DFT results

Calculations on NbTi2B6 (P6/mmm) (spin-orbit: if heavy) with phonons alone in r2SCAN, at 300 K yield a phonon-limited resistivity at 300 K in r2SCAN, with any correction for spin-orbit coupling of 6.91 μΩ cm and a mean free path of electrons at 300 K in r2SCAN, with any correction for spin-orbit coupling of 16.4 nm.
Calculations on Mg5(PO4)3F (P63/m) with DFT (r2SCAN) yield a volume of 10.2 Å³/atom.
Calculations on MnFeAl2 (P4/mmm) with DFT (r2SCAN) yield a mean Bader basin volume (Mn) of 15.0 Å³, a mean Bader basin volume (Fe) of 16.3 Å³ and a mean Bader basin volume (Al) of 11.1 Å³.
With DFT (PBEsol), we obtain for Cs2PbO3 (Cmc21) a lowest optical phonon at the zone centre (negative if imaginary) of 42.45 cm⁻¹.
With DFT (r2SCAN), we obtain for Pt7YSb2 (I4/mmm) an electrons per atom (filled shells, Sb 5p) of 3.2 and a band centre from the Fermi level (filled shells, Sb 5p) of -4.92 eV.
With DFT (r2SCAN), we obtain for Ga7Pd4La3 (C2/m) a colour CIELAB (L*) of 83, a colour CIELAB (a*) of 0.00, a colour CIELAB (b*) of 6 and a colour CIELAB (C*) of 6.
Calculations on Cr2MnSe4 (Fd-3m) with hybrid DFT (HSE06) yield a computed least direct gap of 1.74 eV.
Calculations on Sn8O40S7Se (C2) with r2SCANh yield an energy of formation of -1.46 eV/atom.